Simulation summary

At the PBEsol level, In2GaAlP4 (Cm) shows a unit cell volume of 363.3 Å³ and a number of formula units Z of 2.
According to PET-OMat-S (machine-learned potential), VTaHfC2 (No. 160) has a unit cell volume (hexagonal axes) of 189.5 Å³ and a number of atoms in the cell of 15.
According to r2SCAN, Pd3Rb2Se4 (No. 70) has a unit cell volume of 1974 Å³ and a number of formula units Z of 8.
According to PBEsol, AlHf2C (No. 166) has a unit cell volume (hexagonal axes, Z = 3) of 195.1 Å³.
According to r2SCAN, Ru2Lu3Ge3 (No. 63) has a unit cell volume of 606.1 Å³ and a number of atoms in the cell of 32.
According to HSE06, InCsTe2 (No. 119) has a unit cell volume of 326.1 Å³ and a number of formula units Z of 2.
At the LDA level, Al2NP (No. 156) shows a unit cell volume (Z = 1) of 58.33 Å³.
According to r2SCAN, half-Heusler BiMgLi has a unit cell volume of 311.3 Å³ and a number of formula units Z of 4.
According to r2SCAN, CaGeSe2 (No. 166) has a unit cell volume (hexagonal axes, 12 atoms) of 294.8 Å³.
At the PBEsol level, GaIn3N4 (No. 215) shows a unit cell volume of 115.0 Å³ and a number of atoms in the cell of 8.
According to r2SCAN, VFeBi (P63/mmc) (remark: doubtful) has a unit cell volume of 99.15 Å³, a number of atoms in the cell of 6 and a volume per atom of 16.53 Å³.
At the PET-OMATPES (a learned potential that was trained on r2SCAN), at its own relaxed structure and not DFT's level, spinel zinc chromite shows a unit cell volume (Z = 8) of 580.2 Å³.
At the SevenNet-l3i5 (machine-learned potential) level, ScIn2AlO6 (R3) shows a unit cell volume (hexagonal axes, 30 atoms) of 350.3 Å³.
According to r2SCAN, RhPdCr6 (No. 200) has a unit cell volume of 98.06 Å³ and a number of atoms in the cell of 8.
At the r2SCAN level, RuV2 (No. 139) shows a unit cell volume (Z = 2) of 79.14 Å³.
At the PBEsol level, BiZnCs (No. 129) shows a unit cell volume of 207.3 Å³, a number of atoms in the cell of 6 and a volume per atom of 34.55 Å³.
According to SevenNet-0 (machine-learned potential), LiAgF2 (R-3m) has a unit cell volume (hexagonal axes) of 153.2 Å³ and a number of atoms in the cell of 12.
At the HSE06 level, SrGeSSe (P4/mmm) shows a unit cell volume (4 atoms) of 102.5 Å³.
At the PBEsol level, Al3Ga2ZnMg3 (No. 189) shows a unit cell volume of 161.1 Å³ and a number of formula units Z of 1.
According to MACE-MPA-0+D3(BJ) (machine-learned potential), GaPbCsCl6 (No. 149) has a unit cell volume of 315.2 Å³, a number of atoms in the cell of 9 and a volume per atom of 35.03 Å³.
At the PBE level, SnY2SrO6 (No. 155) shows a unit cell volume (hexagonal axes) of 466.8 Å³, a number of atoms in the cell of 30 and a volume per atom of 15.56 Å³.
According to SCAN+rVV10, TeS (P1) has a unit cell volume of 168.3 Å³ and a number of atoms in the cell of 6.
At the r2SCAN level, PtNiMgSc (No. 216) shows a unit cell volume of 251.2 Å³ and a number of atoms in the cell of 16.
At the LDA level, HFeS2 (No. 58) shows a unit cell volume (8 atoms) of 89.13 Å³.
According to r2SCAN+rVV10, Sn3Co2Te3 (No. 155) has a unit cell volume (hexagonal axes) of 543.1 Å³ and a number of formula units Z of 3.
According to PBE+D3, BaGa2Ge2O8 (P21/c) has a unit cell volume (Z = 4) of 828.9 Å³.
According to r2SCAN, GaZn3Au7 (No. 12) has a unit cell volume of 385.9 Å³, a number of formula units Z of 2 and a volume per atom of 17.54 Å³.
According to PBEsol+D3, CdMgGe2P4 (No. 82) has a unit cell volume (16 atoms) of 350.9 Å³.
According to PBEsol, SnZnAc2 (No. 225) has a unit cell volume of 492.8 Å³ and a number of formula units Z of 4.
At the PET-MAD-S 1.6 (machine-learned potential) level, MgCa2AsClI2 (No. 6) shows a unit cell volume (7 atoms) of 257.9 Å³.
According to LAK, CaSr2NSb (No. 123) has a unit cell volume of 134.9 Å³ and a number of formula units Z of 1.
According to HISS, CoMnZrGe (No. 216) has a unit cell volume (16 atoms) of 212.7 Å³.